Computed values

* VMnRuZn (F-43m): r2SCAN meta-GGA saturation magnetic polarisation J$_s$ 0.46 T, DOS spin polarization at E$_F$ -55 %
* cubic BaZrO3 (Pm-3m), electrons: HSE06 + SOC Seebeck coefficient S at T = 300 K and doping concentration 1e+18 cm⁻³ -516 μV/K, Seebeck coefficient S at T = 300 K and doping concentration 1e+19 cm⁻³ -322 μV/K, Seebeck coefficient S at T = 300 K and doping concentration 1e+20 cm⁻³ -153 μV/K, Seebeck coefficient S at T = 300 K and doping concentration 1e+21 cm⁻³ -47 μV/K